Computed values

formula	space group	theory	result
Na₂PdSe₂	Cmc2₁, orthorhombic	r2SCAN	cell volume V 449.8 Å³; number of formula units Z 4
ZnCl2	I-42d	r2SCAN+rVV10	cell volume V 288.0 Å³; number of atoms in the cell 12
LiTiNO	Pmmn, orthorhombic	PBEsol	cell volume V 71.76 Å³; number of atoms in the cell 8; volume per atom 8.970 Å³
Sr2ZnCuAs2	P-6m2	PET-MAD-S 1.6 (machine-learned potential)	cell volume V 139.9 Å³; number of atoms in the cell 6
Fe₃GaSn₂	P6/mmm, hexagonal	r2SCAN	cell volume V 102.9 Å³; number of atoms in the cell 6
orthorhombic osmium diboride	-	revTPSS	cell volume V (Z = 2) 54.18 Å³
KAuSe	Cmcm, orthorhombic	PBE	cell volume V (12 atoms) 389.5 Å³
Ce₂O₂Te (cerium oxytelluride)	P3̄m1, trigonal	MACE-MPA-0 (machine-learned potential)	cell volume V (Z = 1) 104.9 Å³; volume per atom 20.97 Å³